Computed values

Mg₃WO₆ (R3̄); r2SCAN meta-GGA; unit-cell volume (hexagonal axes) 653.4 Å³; number of atoms in the cell 60